At the a dielectric-dependent hybrid + spin-orbit coupling level, the Ca$_{0.5}$Pb$_{0.5}$Zr$_{0.5}$Hf$_{0.5}$O$_3$/LaGa$_{0.25}$Y$_{0.75}$O$_3$ interface on a (001) Ca$_{0.5}$Pb$_{0.5}$Zr$_{0.5}$Hf$_{0.5}$O$_3$ substrate shows a VBO (first layer relative to the second layer) of 0.992 eV, a calculated bandgap of the first layer of 4.48 eV and a calculated bandgap of the second layer of 6.40 eV.

According to r2SCAN+rVV10, As2Se2S in R3m has an n-type DOS effective mass of 0.58 m_e, a N$_c$ at room temperature of 1.1e+19 cm^-3, a gap to the next-higher conduction band of 0.21 eV, an effective mass of holes of 0.50 m_e, a hole density-of-states effective mass of 2.3 m_e and an effective density of states at the valence band edge at room temperature of 9e+19 cm^-3.

At the r2SCAN+U level, Mg$_2$VF$_6$ in P4$_2$/mnm, tetragonal shows a saturation magnetization of 0.34 T.

At the HSE06 level, Cd$_3$InAlO$_6$ in R3m, rhombohedral (temperature: 300) shows a c-axis κ$_l$ at room temperature obtained by solving the BTE at the HSE06 level of 3.34 W/m·K.

At the r2SCAN+rVV10 with HSE06 band edges level, Si on Al's site in AgZn2AlTe4 in I-42m (in the growth that favours it most) (remark: further charges may be stable) shows a formation energy with the Fermi level at midgap of 0.76 eV.

According to HSE06, interstitial Cl at the SiO$_2$/Si(110) interface, graded model (1.59×10¹⁴ atoms/cm²) (remark: a lone dopant may differ; an idealized interface; this method failed its lab check) has a segregation energy from bulk Si of -2.73 eV and a dopant-induced potential step at the SiO$_2$/Si interface (positive when SiO$_2$ bands rise relative to Si) of 0.25 eV.

At the r2SCAN with HSE06 band edges level, Ni on Mg's site in Ag2MgSiSe3S in Cm shows a ZPL position for hole capture by a center of charge -1 of 1.24 eV, a relaxation energy for hole capture in charge state -1 of 0.20 eV, a mean energy of the phonons coupled to hole capture by a centre of charge -1 of 29 meV, a lower limit on the Huang–Rhys factor for hole capture by a center of charge -1 of 6.8, a classical barrier ΔE$_b$ for non-radiative hole capture in the -1 charge state of 1.40 eV and a vertical emission energy for radiative hole capture by the -1 state of 1.04 eV.

According to r2SCAN, Y$_3$Pt in Pnma, orthorhombic has a heat of formation of -0.76 eV per atom.